Crystal & Symmetry & Method & Result \\
\hline
Rb2LiVS4 & Fddd & r²SCAN+rVV10 & unit cell volume (64 atoms) 1736 Å³ \\
Cd2CP2O6Cl2·5H2O & P-1 & r²SCAN+rVV10 & unit cell volume 608.7 Å³; number of atoms in the cell 56; volume per atom 10.87 Å³ \\
CsRbMg2P2 & P4/nmm & r2SCAN meta-GGA & unit cell volume 335.8 Å³; number of atoms in the cell 12 \\
1T-Li2NiO2 & - & CHGNet 0.3.0 (machine-learned potential) & unit cell volume (Z = 1) 43.34 Å³ \\
IrPtNi2Al4 & C2/m & r2SCAN meta-GGA & unit cell volume (16 atoms) 207.7 Å³; volume per atom 12.98 Å³ \\
Ba2CuO2F & R-3m & HSE06 hybrid DFT & cell volume V (hexagonal axes, 18 atoms) 393.2 Å³ \\
LaY2Pd9 & P4/mmm & r2SCAN meta-GGA & cell volume V (Z = 1) 211.4 Å³ \\
ZrSbAs & P2/m & r²SCAN+rVV10 & volume of the unit cell (72 atoms) 1737 Å³; volume per atom 24.13 Å³ \\
ZrTiMo & Imma & r2SCAN meta-GGA & cell volume (12 atoms) 221.6 Å³; volume per atom 18.47 Å³ \\
Ag2CdSiSe4 & I-42m & GGA-PBEsol & unit cell volume (Z = 2) 400.1 Å³ \\
cubic perovskite calcium metastannate & - & PET-MAD-S 1.6 (machine-learned potential) & cell volume V (Z = 1) 64.89 Å³; volume per atom 12.98 Å³ \\
TlNdTe4 & P4/nbm & r²SCAN+rVV10 & conventional cell volume (Z = 2) 409.8 Å³; volume per atom 34.15 Å³ \\